Simulation summary

## B2 FeCo
DFT-r2SCAN results
1/α at 30.4 nm (TDDFT): 15.9 nm
1/α at 58.4 nm (TDDFT): 6.9 nm
TD-DFT reflectivity R at λ = 30.4 nm: 0.99 %
TD-DFT reflectivity R at λ = 58.4 nm: 12.2 %